| Formula | Space group | Theory | Temperature coefficient of the phonon-limited resistivity at 300 K (r2SCAN, with any spin-orbit correction) [% per K] |
|---|---|---|---|
| orthorhombic Pt1 Si2 | Pnnm, no. 58 | Ziman's formula (on r2SCAN's electron-phonon coupling, with PBEsol's spin-orbit correction) | 0.383 |
| hexagonal Bi2 Pd1 Zr6 | P-62m, no. 189 | Ziman's formula (on r2SCAN's electron-phonon coupling, with PBEsol's spin-orbit correction) | 0.353 |